First-principles data

Li₂AgSn (space group F4̄3m)
functional: PBEsol
remark: without LO-TO splitting
maximum zone-center phonon frequency (no LO-TO splitting): 342 1/cm

Cr₂SeSCl₂ (space group Pmm2)
functional: r2SCAN+rVV10
chromium 3d occupation number per atom: 4.6
occupied Cr 3d band center relative to the valence band maximum: -2.10 eV
selenium 4p occupation number per atom: 4.5
occupied Se 4p band center relative to the valence band maximum: -2.69 eV
sulfur 3p occupation number per atom: 4.6
occupied S 3p band center relative to the valence band maximum: -2.83 eV

C₁₅H₁₉NO₃ (space group P2₁)
functional: r2SCAN+rVV10
energy above hull (E_hull): 164 meV per atom
cohesive energy of the solid: 4.78 eV atom⁻¹
theoretical density: 1.38 g cm⁻³

CaRuO₃ (space group R3̄c)
functional: r²SCAN
unscreened intraband plasma energy: 2.60 eV
first (lowest) plasmon energy: 1.34 eV
width Δ(ħω) of the transparency band above the plasmon: 0.41 eV
fraction of incident sunlight absorbed by an opaque specimen: 67 %
fraction of daylight transmitted by a 10-nm-thick film: 69 %
spectral width of the hyperbolic regime: 0.00 eV

CsGdO2 (space group P63/mmc)
functional: WC
magnetic moment: 1.8 Bohr magnetons per atom

Ta₃Al₅ (space group Cmmm)
functional: r²SCAN
compression modulus: 153 GPa

Cu₂Au₃Zn₂ (space group C2/m)
functional: r²SCAN
DOS at the Fermi level (SOC included): 0.28 per eV per atom

PbGaTeO6 (space group P-31c)
functional: r²SCAN
mean Pb Bader volume: 17.8 Å^3
mean Ga Bader volume: 7.0 Å^3
mean Te Bader volume: 8.6 Å^3
mean O Bader volume: 13.6 Å^3

Ba₆Rh₂Se (space group Pnnm)
functional: r²SCAN
energy above hull (E_hull): 73 meV per atom
cohesive energy of the solid: 3.48 eV atom⁻¹
theoretical density: 4.66 g cm⁻³

LaY₃Ga₂ (space group Pmc2₁)
functional: r²SCAN
unscreened plasma frequency: 1.50 eV
RMS Fermi velocity: 2.01 ×10⁵ m/s
ρ·λ: 48.7 ×10⁻¹⁶ Ω m²
minimum plasma frequency: 1.29 eV
maximum plasma energy ħω_p: 1.77 eV
ρ0λ along the best axis: 37.0 ×10⁻¹⁶ Ω m²

AgBO₂ (space group C2/c)
functional: r2SCAN+rVV10
energy above hull (E_hull): 87 meV per atom
cohesive energy of the solid: 5.42 eV atom⁻¹
theoretical density: 5.24 g cm⁻³

P6/mmm TiB2(10-11) on Pnma Sb2Se3(100)
functional: r2SCAN+rVV10
remark: this method failed a lab check: work of separation
work of separation per unit area: 1.64 J/m²